Simulation summary

compound & space group & functional & result \\
\hline
tetragonal CuAgI2 & P-4m2 & MACE-MPA-0 (machine-learned potential) & unit cell volume 128.3 Å³; number of formula units Z 1 \\
tetragonal Co5NiIn2 & I4/mmm & DFT-PBEsol & unit cell volume (16 atoms) 200.8 Å³ \\
tetragonal CClN & I4mm & HSE06+D3 & unit cell volume 148.1 Å³; number of atoms in the cell 6; volume per atom 24.68 Å³ \\
trigonal Zn6SeS2Te3 & P31m & Stillinger-Weber (force field) & unit cell volume (Z = 1) 296.4 Å³ \\
VBSbO & P4/nmm & DFT-r2SCAN & unit cell volume (8 atoms) 129.5 Å³ \\
tetragonal Ge2Si & I4/mmm & DFT-r2SCAN & unit cell volume (Z = 2) 113.5 Å³; volume per atom 18.92 Å³ \\
KAg2TaS4 & I-42m & DFT-r2SCAN & unit cell volume 401.4 Å³; number of formula units Z 2 \\
monoclinic TiHfCo2Si2 & P21/m & PET-OMat-S (machine-learned potential) & unit cell volume 165.2 Å³; number of atoms in the cell 12 \\
Au2HPS4 & P1 & r2SCAN+D3(BJ) & unit cell volume (Z = 1) 169.7 Å³ \\
rhombohedral PbNi(SeO4)2 & R-3 & r2SCAN+U & unit cell volume (hexagonal axes, 36 atoms) 460.8 Å³ \\
tetragonal Na3WO4Cl & P4/nmm & r2SCAN0 & unit cell volume (18 atoms) 292.3 Å³; volume per atom 16.24 Å³ \\
tetragonal Zr2GeSiO8 & I-4 & rigid-ion Morse (force field) & unit cell volume 245.9 Å³; number of atoms in the cell 24; volume per atom 10.25 Å³ \\